With r2SCAN+D3(BJ)-ATM, we obtain for K3Ca2F7 (I4/mmm) a unit cell volume (24 atoms) of 424.0 Å³.
Calculations on rubidium pentafluoroantimonate (Cmcm) with PET-MAD-S 1.6 (machine-learned potential) yield a unit cell volume of 595.3 Å³ and a number of atoms in the cell of 32.
Calculations on SnPtS2Se2 (P2/m) with optB88-vdW yield a unit cell volume of 139.5 Å³ and a number of formula units Z of 1.
Calculations on D022 TiAl3 (I4/mmm) with PBEsol yield a unit cell volume of 124.5 Å³ and a number of atoms in the cell of 8.